Computed values

| compound | space group | theory | cell volume (hexagonal axes) [Å³] | number of formula units Z |
|---|---|---|---|---|
| rhombohedral EuLa3O14Zr4 | R-3m | r2SCAN meta-GGA | 935.2 | 3 |